{"formula": "Ga2Pt5Y", "sg": "Immm", "xc": "DFT (r2SCAN)", "shear elastic modulus [GPa]": 54.6, "Young's modulus [GPa]": 149, "Poisson's ratio ν": 0.36, "ρ [g/cm³]": 14.6, "hydrostatic bulk modulus [GPa]": 172, "universal elastic anisotropy (AU)": 0.46}
{"formula": "Ni7Mn2Y3", "sg": "R-3m", "xc": "DFT (r2SCAN)", "shear elastic modulus [GPa]": 56.3, "Young's modulus [GPa]": 147, "Poisson's ratio ν": 0.30, "ρ [g/cm³]": 7.31, "hydrostatic bulk modulus [GPa]": 125, "universal elastic anisotropy (AU)": 0.25}
{"formula": "SeS2 (selenium disulphide)", "sg": "C2", "xc": "r2SCAN+rVV10", "shear elastic modulus [GPa]": 7.4, "Young's modulus [GPa]": 19.3, "Poisson's ratio ν": 0.30, "ρ [g/cm³]": 2.93, "hydrostatic bulk modulus [GPa]": 12.1, "universal elastic anisotropy (AU)": 16}
{"formula": "CeO (cerium monoxide)", "sg": "Fm-3m", "xc": "DFT (r2SCAN)", "shear elastic modulus [GPa]": 77.6, "Young's modulus [GPa]": 192}
{"formula": "Au2CaBaP2", "sg": "P-3m1", "xc": "DFT (r2SCAN)", "shear elastic modulus [GPa]": 39.4, "Young's modulus [GPa]": 99.8, "Poisson's ratio ν": 0.26, "ρ [g/cm³]": 7.58, "hydrostatic bulk modulus [GPa]": 68.1, "universal elastic anisotropy (AU)": 0.52}
{"formula": "hexagonal CoNiP", "sg": "P-62m", "xc": "DFT (r2SCAN)", "shear elastic modulus [GPa]": 98, "Young's modulus [GPa]": 258}
{"formula": "NiCa2B10", "sg": "Pbam", "xc": "DFT (r2SCAN)", "shear elastic modulus [GPa]": 125, "Young's modulus [GPa]": 299, "Poisson's ratio ν": 0.20, "ρ [g/cm³]": 3.17, "hydrostatic bulk modulus [GPa]": 166, "universal elastic anisotropy (AU)": 0.75}
{"formula": "GaSc3O6", "sg": "Ia-3", "xc": "r2SCAN+U", "shear elastic modulus [GPa]": 82.5, "Young's modulus [GPa]": 216}
{"formula": "YbMgNiH4", "sg": "P213", "xc": "DFT (r2SCAN)", "shear elastic modulus [GPa]": 34.1, "Young's modulus [GPa]": 84.5, "Poisson's ratio ν": 0.24, "ρ [g/cm³]": 5.99, "hydrostatic bulk modulus [GPa]": 54.2, "universal elastic anisotropy (AU)": 0.19}
{"formula": "MgRhPt6", "sg": "P4/mmm", "xc": "DFT (r2SCAN)", "shear elastic modulus [GPa]": 86.6, "Young's modulus [GPa]": 231, "Poisson's ratio ν": 0.33, "ρ [g/cm³]": 17.8, "hydrostatic bulk modulus [GPa]": 230, "universal elastic anisotropy (AU)": 0.30}
{"formula": "InBiTe", "sg": "R-3m", "xc": "r2SCAN+rVV10", "shear elastic modulus [GPa]": 14, "Young's modulus [GPa]": 35}
{"formula": "V5CrMg24O30", "sg": "P1", "xc": "r2SCAN+U", "shear elastic modulus [GPa]": 109, "Young's modulus [GPa]": 268}
{"formula": "Ca2InBiSb", "sg": "P21/m", "xc": "r2SCAN+rVV10", "shear elastic modulus [GPa]": 23.1, "Young's modulus [GPa]": 58.8, "Poisson's ratio ν": 0.27, "ρ [g/cm³]": 5.70, "hydrostatic bulk modulus [GPa]": 42.9, "universal elastic anisotropy (AU)": 0.41}
{"formula": "Sn3PbTe4", "sg": "Cmmm", "xc": "r2SCAN+rVV10", "shear elastic modulus [GPa]": 30.7, "Young's modulus [GPa]": 75.3, "Poisson's ratio ν": 0.23, "ρ [g/cm³]": 6.88, "hydrostatic bulk modulus [GPa]": 45.7, "universal elastic anisotropy (AU)": 2.4}
{"formula": "LaCu4In", "sg": "F-43m", "xc": "DFT (r2SCAN)", "shear elastic modulus [GPa]": 40.2, "Young's modulus [GPa]": 106, "Poisson's ratio ν": 0.32, "ρ [g/cm³]": 8.45, "hydrostatic bulk modulus [GPa]": 100, "universal elastic anisotropy (AU)": 0.23}
{"formula": "PdNi5Se8", "sg": "F-43m", "xc": "DFT (r2SCAN)", "shear elastic modulus [GPa]": 29.9, "Young's modulus [GPa]": 80.9, "Poisson's ratio ν": 0.35, "ρ [g/cm³]": 6.73, "hydrostatic bulk modulus [GPa]": 92.2, "universal elastic anisotropy (AU)": 0.06}
{"formula": "La6NiRhIn2", "sg": "P-1", "xc": "DFT (r2SCAN)", "shear elastic modulus [GPa]": 10.3, "Young's modulus [GPa]": 28.7, "Poisson's ratio ν": 0.39, "ρ [g/cm³]": 6.30, "hydrostatic bulk modulus [GPa]": 44.1}
{"formula": "Ni4B3", "sg": "Pnma", "xc": "DFT (r2SCAN)", "shear elastic modulus [GPa]": 118, "Young's modulus [GPa]": 310}
{"formula": "In5Co2Zr2Hf2", "sg": "P2/m", "xc": "DFT (r2SCAN)", "shear elastic modulus [GPa]": 62.8, "Young's modulus [GPa]": 156, "Poisson's ratio ν": 0.24, "ρ [g/cm³]": 9.26, "hydrostatic bulk modulus [GPa]": 102, "universal elastic anisotropy (AU)": 0.19}
{"formula": "quaternary Heusler CoFeVSi", "xc": "DFT (r2SCAN)", "shear elastic modulus [GPa]": 114, "Young's modulus [GPa]": 294, "Poisson's ratio ν": 0.30, "ρ [g/cm³]": 7.27, "hydrostatic bulk modulus [GPa]": 241, "universal elastic anisotropy (AU)": 0.68}
{"formula": "AlMgLiF6", "sg": "P321", "xc": "DFT (r2SCAN)", "shear elastic modulus [GPa]": 50.3, "Young's modulus [GPa]": 126, "Poisson's ratio ν": 0.26, "ρ [g/cm³]": 3.19, "hydrostatic bulk modulus [GPa]": 86.0, "universal elastic anisotropy (AU)": 0.17}
{"formula": "BaIrSn2", "sg": "Cmcm", "xc": "DFT (r2SCAN)", "shear elastic modulus [GPa]": 29.6, "Young's modulus [GPa]": 77.2, "Poisson's ratio ν": 0.30, "ρ [g/cm³]": 8.78, "hydrostatic bulk modulus [GPa]": 61.7, "universal elastic anisotropy (AU)": 1.1}
{"formula": "Cr2GeTe6", "sg": "P-31m", "xc": "r2SCAN+rVV10", "shear elastic modulus [GPa]": 19.0, "Young's modulus [GPa]": 50.5, "Poisson's ratio ν": 0.33, "ρ [g/cm³]": 6.60, "hydrostatic bulk modulus [GPa]": 48.5, "universal elastic anisotropy (AU)": 0.84}
{"formula": "MnZn2SbO6", "sg": "P1", "xc": "r2SCAN+U", "shear elastic modulus [GPa]": 76.9, "Young's modulus [GPa]": 202, "Poisson's ratio ν": 0.31, "ρ [g/cm³]": 6.25, "hydrostatic bulk modulus [GPa]": 170, "universal elastic anisotropy (AU)": 0.35}